First-principles data

| compound | symmetry | system | method | result |
|---|---|---|---|---|
| BaSrCu2O4 | #38 | (100) surface plane, BaCuO2-terminated, with SrCuO2 beneath and, on the other side, SrCuO2-terminated, with BaCuO2 beneath | DFT-r2SCAN | averaged surface energy E_surf 0.85 J/m^2; unoccupied surface-state depth (Ec − Ess) 0.25 eV; average tensile surface stress (τ11 + τ22)/2 1.5 N/m |
| Sc4InAl3 | #51 | (110) surface plane, Sc2InAl-terminated, with Sc2Al2 beneath and, on the other side, Sc2Al2-terminated, with Sc2InAl beneath | DFT-r2SCAN | averaged surface energy E_surf 1.39 J/m^2; average tensile surface stress (τ11 + τ22)/2 1.1 N/m |
| CaYRh2Zn | #44 | (101) surface plane, Zn-terminated, with Y beneath and, on the other side, Ca-terminated, with 2 Rh beneath | DFT-r2SCAN | averaged surface energy E_surf 1.30 J/m^2; average tensile surface stress (τ11 + τ22)/2 2.2 N/m |
| AgCuZnSnTe4 | I-4 | (112) surface, ending in AgCuZnSn over 2 Te and, on the other side, ending in Te over Te and 2 Te | r2SCAN+rVV10 | averaged surface energy E_surf 0.47 J/m^2; average tensile surface stress (τ11 + τ22)/2 0.5 N/m |
| Ca2Zn3Ga4Ge | P-4m2 | (100) surface, ending in CaZn2Ga2 over CaZnGa2Ge and, on the other side, ending in CaZnGa2Ge over CaZn2Ga2 | DFT-r2SCAN | averaged surface energy E_surf 0.86 J/m^2; average tensile surface stress (τ11 + τ22)/2 2.0 N/m |
| ZnIn2SnP4 | #121 | (110) surface plane, P-terminated, with 2 In beneath and, on the other side, ZnSnP2-terminated, with P beneath | DFT-r2SCAN | averaged surface energy E_surf 0.76 J/m^2; unoccupied surface-state depth (Ec − Ess) 0.21 eV; average tensile surface stress (τ11 + τ22)/2 0.4 N/m |
| Bi4Sb3Te | #6 | (10-1) surface plane, Bi-terminated, with BiSb2 beneath and, on the other side, SbTe-terminated, with 2 Bi beneath | r2SCAN+rVV10 | averaged surface energy E_surf 0.37 J/m^2; average tensile surface stress (τ11 + τ22)/2 0.2 N/m |
| Fe3NiN | #221 | (110) surface plane, FeNiN-terminated, with 2 Fe beneath and, on the other side, terminated by 2 Fe, with FeNiN beneath | DFT-r2SCAN | averaged surface energy E_surf 2.04 J/m^2; average tensile surface stress (τ11 + τ22)/2 0.5 N/m |
| Na4Si23 | #223 | (100) surface plane, terminated by Na (out of Na3Si6), with 2 Si beneath and, on the other side, terminated by Na2Si6 (out of Na3Si6), with 2 Si beneath | DFT-r2SCAN | averaged surface energy E_surf 0.84 J/m^2; average tensile surface stress (τ11 + τ22)/2 -0.3 N/m |
| TiRu7O16 | Immm | (001) surface, ending in TiRuO4 over Ru2O4 and, on the other side, ending in Ru2O4 over Ru2O4 and Ru2O4 | DFT-r2SCAN | averaged surface energy E_surf 1.93 J/m^2; average tensile surface stress (τ11 + τ22)/2 -0.5 N/m |
| YCu4In | #216 | (110) surface plane, YCu2In-terminated, with 2 Cu beneath and, on the other side, terminated by 2 Cu, with YCu2In beneath | DFT-r2SCAN | averaged surface energy E_surf 1.60 J/m^2; average tensile surface stress (τ11 + τ22)/2 1.2 N/m |
| YTiRuSi2 | #119 | (001) surface plane, Y-terminated, with Si beneath and, on the other side, Si-terminated, with TiRu beneath | DFT-r2SCAN | averaged surface energy E_surf 2.07 J/m^2; average tensile surface stress (τ11 + τ22)/2 0.1 N/m |